When HfV2S4 in C2/m is calculated with r²SCAN, the maximum atomic magnetic moment μ_max is 2.11 Bohr magnetons and the volume magnetization μ0M is 0.00 T.
When YNi2B2 in C2/c is calculated with GGA-PBE, the compression modulus is 163 GPa.
We ran HSE on K2LiCrF6 in P4/mmm and found that its calculated smallest direct gap is 5.17 eV and its crystal density is 3.14 g/cm³.
We ran r2SCAN+rVV10 on Tl3TaSe4 in I-43m and found that its shear modulus is 8 GPa and its Young's modulus E is 21 GPa.
When Ba2RuTaO6 in Fm-3m is calculated with GGA-PBEsol, the lowest Γ-point phonon frequency excluding acoustic modes (imaginary reported as negative) is 120.7 cm-1.
As measured, unstrained ZnS (sphalerite, F-43m) has a density of 4 g/cm³ (natural, 1.18 wt% Fe). When zinc-blende ZnS in F-43m (-1% isotropic strain within the (001) plane) is calculated with GGA-PBEsol, the crystal density is 4.240 g/cm³, the ⟨dNN⟩ is 2.314 Å, the shortest Zn–neighbor distance in the first coordination shell is 2.314 Å, the distance from Zn to its farthest first-shell neighbor is 2.314 Å and the out-of-plane strain normal to (001) is 1.201 %.
We ran GGA-PBEsol on ZrSiC2 in P3m1 (remark: without LO-TO splitting) and found that its highest-frequency Γ mode without LO–TO splitting is 766 cm-1.
We ran r²SCAN on RbCu2Br3 in Cmcm and found that its calculated E_gap is 2.14 eV.